When a (110) slab of Ti$_{5}$Te$_{4}$ in I4/m, no. 87 (21.4-Å-thick slab) is calculated with PBEsol, the work function is 3.76 eV.

When a (101) slab of YCoSi$_{2}$ in Cmcm, no. 63 (ISPIN = 1) is calculated with r2SCAN, the work function is 4.30 eV.

When a (110) slab of Ti$_{4}$CoPd in P4/mmm, no. 123 (8.5-Å-thick slab) is calculated with r2SCAN+rVV10, the work function is 4.05 eV.

When a (001) surface slab of Ni$_{4}$ZnO$_{5}$ (approximately 7 Å thick, {110} in cubic notation, with cobalt replacing the outermost nickel) is calculated with PBEsol, the work function is 4.16 eV.

When a (0001) slab of nevskite (BiSe) is calculated with r2SCAN+rVV10, the work function is 4.90 eV.

When a (011) slab of Y$_{2}$IrPtSi$_{4}$ in Amm2, no. 38 (Y-terminated, with Si and Ir beneath) is calculated with r2SCAN, the work function is 3.35 eV.

We ran PBEsol on the (100) surface of Ti2ReSi in Ama2 and found that its work function is 3.73 eV.

When a (110) slab of Cr$_{3}$Ga in Pm$\bar{3}$n, no. 223 (terminated by 2 Ga, with 2 Cr beneath) is calculated with r2SCAN, the work function is 4.53 eV.

When a (10$\bar{1}$2) slab of SrRhTeO$_{6}$ in P$\bar{3}$1c, no. 163 (terminated by 4 O, with RhTe beneath) is calculated with r2SCAN, the work function is 5.52 eV.

We ran r2SCAN on a (001) slab of ZrFeP in Pnma, no. 62 (Fe-terminated, with P beneath) and found that its work function is 4.08 eV.

When a (100) slab of inverse Heusler Fe$_{2}$NiSi (terminated by a half-occupied layer of FeSi, with FeNi beneath) is calculated with r2SCAN, the work function is 4.32 eV.

When a (001) slab of Ti$_{2}$Ir$_{3}$Al in C2/m, no. 12 is calculated with r2SCAN, the work function is 4.75 eV.